Computed values

## GaIn₂PAs₂ (space group Pm), Sn_As center (site 4 of 4), 1 in every 8 substituted
r2SCAN+rVV10 results
ΔE_sub: 1.66 eV

## CdCu₂SiTe₂Se₂ (space group Fmm2), V_Cd center
r2SCAN+rVV10 with HSE06 band edges results
trap level Et − Ev (1-/0): 0.04 eV
trap depth Ec − Et (1-/0): 1.14 eV
trap level Et − Ev (2-/1-): 0.18 eV
trap depth Ec − Et (2-/1-): 1.00 eV

## Bi₄Pt₃Sr₃ (space group I4̄3d)
r2SCAN+rVV10 results
dNN(Pt–Bi): 2.85 Å
dNN(Sr–Pt): 3.15 Å

## zinc-blende indium(III) phosphide (space group F4̄3m), S_P center, in the growth limit that most favours this defect
r2SCAN+rVV10 with HSE06 band edges results
remark: further charges may be stable
formation energy for EF in the middle of the band gap: -0.01 eV

## PdIr2F9 (space group P321)
r²SCAN results
bare plasma frequency ωpl: 0.51 eV
rms electron group velocity at EF: 0.66 ×10⁵ m/s
resistivity–mean free path product (ρλ): 130 ×10⁻¹⁶ Ω m²
ħω_p,min: 0.46 eV
largest principal plasma frequency: 0.54 eV
product of resistivity and electron mean free path along the most favourable axis: 120 ×10⁻¹⁶ Ω m²

## GaZn₃Ag₂ (space group P1̄)
r²SCAN results
average Bader volume of Ag: 17.6 Å³
average Bader volume of Zn: 14.0 Å³
average Bader volume of Ga: 15.8 Å³

## NiNdSb (space group F4̄3m)
HSE results
remark: 4f levels left out
computed minimum direct band gap: 1.55 eV
computed energy gap including spin-orbit interaction: 0.51 eV

## BaNiRu2O8 (space group C2/m)
r2SCAN+U and HSE06 results
remark: has imaginary modes
optical permittivity ε_opt: 4.05
refractive index (RI): 2.01
birefringence: 0.156
reflectivity below the band gap: 0.113
electronic polarisability: 22.3 Å³ per formula unit
max. polar LO freq.: 878 cm⁻¹

## Lu15YO24 (space group C2)
r²SCAN results
remark: signs depend on the cell's orientation
piezoelectric tensor component e14: 0.00 C/m2
piezoelectric tensor component e16: 0.03 C/m2
piezoelectric tensor component e21: 0.02 C/m2
piezoelectric tensor component e22: 0.01 C/m2
piezoelectric tensor component e23: 0.01 C/m2
piezoelectric tensor component e25: 0.00 C/m2

## TiIn₃Mg₂S₈ (space group R3̄m)
r²SCAN results
average on-site plus induced spin moment μs per Ti: 1 Bohr magnetons

## Sr3Ga3TaSi2O14 (space group P321), at 300 K
r²SCAN results
lattice thermal conductivity (kL): 1.7 W/mK
lattice thermal conductivity without isotope scattering: 1.7 W/mK
lattice thermal conductivity of a polycrystal with 100 nm grains: 1.5 W/mK
lattice thermal diffusivity αL: 0.75 mm²/s
constant-volume volumetric heat capacity ρc_v: 2.29 MJ/(m³ K)
heat-capacity-weighted phonon–phonon linewidth in per cent of frequency: 2.9

## CaLaAuSe3 (space group Cmcm)
r2SCAN+rVV10 results
K/μ: 2.70
speed of longitudinal sound waves: 3.42 km/s
transverse sound velocity: 1.70 km/s
mean sound velocity vm: 1.91 km/s
T_Debye: 193 K
lower limit of lattice thermal conductivity: 0.44 W/mK

## TaScCa₂N₄ (space group P2/m)
r²SCAN results
elastic constant C44: 130 GPa
elastic constant C55: 121 GPa
elastic constant C66: 144 GPa
elastic constant C15: -2.0 GPa
elastic constant C25: 7.6 GPa
elastic constant C35: -4.2 GPa

## Np₃PaRb₃S₈ (space group R3̄m)
r2SCAN+rVV10 results
valence band effective density of states Nv at 300 K: 8.7e+20 cm⁻³
energy separation to the next valence band of the same spin: 0.32 eV
energy offset to the valence-band maximum of the other spin channel: 2.59 eV

## GaCo₄Ge₃ (space group R3), (011̄2)-oriented surface, slab: large
r²SCAN results
adsorption energy E_ads of O at the r2SCAN level: -0.052 eV

## Cu₂Ca₂Si₃ (space group Cmcm)
r²SCAN results
average QTAIM charge of Ca: 1.35 e
average QTAIM charge of Cu: -0.25 e
average QTAIM charge of Si: -0.73 e